Calculated properties

| Formula | Symmetry | System | measured | Theory | Remark | Calculated band gap [eV] |
|---|---|---|---|---|---|---|
| Cu₃PTe₄ | P4̄3m, #215 | - | - | vdW-DF3-opt1 | - | 0.00 |
| Sb₇O₅F₁₁ | C2, #5 | - | - | CAM-B3LYP | - | 7.77 |
| Nb₂Sn (001) surface | I4/mmm, #139 | 18.1 Å film | - | PBEsol | - | 0.00 |
| ordered ReSe₁.₅S₀.₅ | P1̄, #2 | - | - | HSE06 | - | 1.86 |
| Hf3Ti2Rh3 | P63/mcm | - | - | r2SCAN | - | 0.00 |
| Ni₃CuAl₂ | P4/mmm, #123 | - | - | MS-B86bl | - | 0.00 |
| Sc₃Zr | Pm3̄m, #221 | - | - | HSE06 | - | 0.00 |
| Hf₂TaC₂N (112̄0) surface | P3m1, #156 | 6.4 Å film | - | HSE06 | - | 0.00 |
| HP1-SiS₂ | P2₁/c, #14 | -3.6% uniaxial strain along [001], other dimensions held | - | PBEsol0 | - | 4.82 |
| BiPO₄ | Pmn2₁, #31 | - | BiPO4 (phase not stated): optical gap = 4.2 eV (Tauc-type extrapolation, hydrothermal powder, UV-Vis diffuse reflectance) | r2SCAN | - | 4.00 |
| Ba2CaH6 | P-3m1 | - | - | HSE06 | - | 3.05 |
| CdSn0.35Si0.65As2 | I-42d | random alloy | - | HSE06 | - | 1.03 |
| WN₂ (101̄1) surface | P6₄22, #181 | 11.9 Å film | - | r2SCAN | doubtful: the gap is so narrow that the bands may be crossed or inverted | 0.10 |
| ordered K₀.₅Rb₀.₅Co₂Se₂ | Cmmm, #65 | - | - | PBEsol+SOC | - | 0.00 |
| CsCuOsBr₆ | P312, #149 | - | - | HSE06 | - | 0.67 |
| InVO₄ | Pnc2, #30 | on the lattice of InNbO4 | - | DD-PBE0 | - | 3.56 |
| LaDy₂BiThO₄Te | P4mm, #99 | - | - | HSE06 | 4f levels left out | 0.18 |
| BeO | F4̄3m, #216 | - | BeO (P63mc): band gap = 10.6 eV | HSE06 | - | 8.70 |
| Cd₂GeO₄ | Pbam, #55 | - | Cd2GeO4 (amorphous): optical gap = 3.4 eV | PBEsol+D3 | - | 0.59 |
| alpha-B₆O | - | - | - | r2SCAN | - | 2.13 |
| NaLaTe₂O₈ | I4̄, #82 | - | - | r2SCAN | - | 3.14 |
| NiGe | P213 | on the lattice of NiSi | - | AM05 | - | 0.00 |
| Bi₂CoO₆ | P4₂/mnm, #136 | - | - | HSE06 | - | 0.00 |
| CaMgIn₂ | Fm3̄m, #225 | - | - | HSE06 | - | 0.00 |
| ordered Ge₂Te₀.₅Se₀.₅S₂ | P1, #1 | - | - | DD-RSH-CAM | - | 2.28 |
| Ba₂CrSbO₆ | Fm3̄m, #225 | - | - | GW (G0W0 from r2SCAN) | - | 2.66 |
| TlPaS3 | R-3 | - | - | HSE06 | - | 1.88 |
| Ca₂La₂MgTi₃O₁₂ | P1̄, #2 | - | - | r2SCAN+rVV10 | - | 2.56 |
| Ca₂P₂Se₆ | P2₁/c, #14 | - | - | HSE06 | - | 3.19 |
| Sc₃BiO | Pm3̄m, #221 | - | - | vdW-DF2 | - | 0.00 |
| CaCdZn₂O₄ | I4̄2m, #121 | - | - | HSE06 | - | 2.67 |
| ScAsS | P4/nmm, #129 | - | - | HSE06 | - | 0.00 |